Computed values

When rhombohedral InCu₆P₃ [R3m] is calculated with r2SCAN+rVV10, the volume of the unit cell (hexagonal axes) is 443.1 Å³, the number of atoms in the cell is 30 and the volume per atom is 14.77 Å³.

When trigonal Sn₂Bi₂S₅ [P-3m1] is calculated with vdW-DF-cx, the volume of the unit cell is 224.5 Å³ and the number of formula units Z is 1.

We ran BEEF-vdW on tetragonal Ag₄Si₃ [I4mm] and found that its volume of the unit cell is 240.4 Å³ and its number of atoms in the cell is 14.

When ζ′-SnAu₅ is calculated with PET-OMat-S (machine-learned potential), the volume of the unit cell (hexagonal axes) is 340.1 Å³ and the number of atoms in the cell is 18.

When orthorhombic CuCo₅Mg₂B₂ [Pbam] is calculated with DFT (r2SCAN), the volume of the unit cell is 214.2 Å³ and the number of formula units Z is 2.

When monoclinic NbHf₂S₅Te [Cm] is calculated with rev-vdW-DF2, the volume of the unit cell is 404.3 Å³ and the number of atoms in the cell is 18.

When tetragonal Ni₄KGe₃ [P4/mmm] is calculated with DFT (r2SCAN), the volume of the unit cell (Z = 1) is 138.5 Å³.

We ran r2SCAN+rVV10 on GeSO4 [Pnma] and found that its volume of the unit cell (24 atoms) is 315.1 Å³ and its volume per atom is 13.13 Å³.

We ran PET-OMAD-S (machine-learned potential) on rhombohedral ZnW₂C [R-3m] and found that its volume of the unit cell (hexagonal axes) is 153.7 Å³ and its number of atoms in the cell is 12.

We ran DFT (r2SCAN) on trigonal In₂Mo₂TiC₂ [P3m1] and found that its volume of the unit cell (Z = 1) is 103.7 Å³.

We ran vdW-DF-cx on germanium-III and found that its volume of the unit cell is 257.2 Å³ and its number of atoms in the cell is 12.

When tetragonal dicobalt boride [I4/mcm] is calculated with HSE06+D3, the volume of the unit cell (12 atoms) is 104.3 Å³.

When AuPd4In [P3m1] is calculated with DFT (r2SCAN), the volume of the unit cell is 98.48 Å³ and the number of atoms in the cell is 6.

We ran r2SCAN+D4 on rhombohedral BiLaLi₂Te [R-3m] and found that its volume of the unit cell (hexagonal axes, Z = 6) is 899.7 Å³ and its volume per atom is 29.99 Å³.

We ran DFT (PBEsol) on LiNbS3 [Amm2] and found that its volume of the unit cell (Z = 2) is 227.1 Å³.

When monoclinic bismuth diselenide [C2/m] is calculated with r2SCAN+rVV10, the volume of the unit cell (Z = 8) is 667.9 Å³ and the volume per atom is 27.83 Å³.